crystal & symmetry & method & remark & ΔE_f [eV per atom] \\
\hline
monoclinic Y4AuAsSe2 & P2/m, monoclinic & OFR2 & doubtful: it includes the strain energy of another functional's geometry & -1.60 \\
monoclinic Cs2Rb3BaCl6 & C2/m, monoclinic & r2SCAN+rVV10 & - & -2.22 \\
trigonal FeRhIr & P3m1, trigonal & r2SCAN meta-GGA & - & -0.06 \\
MoRuSi & Pnma & PET-MAD-S 1.6 (machine-learned potential) & - & -0.37 \\
tetragonal Sn5S2Se3 & I4/mmm, tetragonal & r2SCAN meta-GGA & - & -0.40 \\
hexagonal Y4TlInSe2 & P-6m2, hexagonal & r2SCAN meta-GGA & - & -1.25 \\
Zn4S2SeTe & P4/mmm & WC & doubtful: it includes the strain energy of another functional's geometry & -0.38 \\
Hf2Ti4In3 & C2/m & r2SCAN meta-GGA & - & -0.20 \\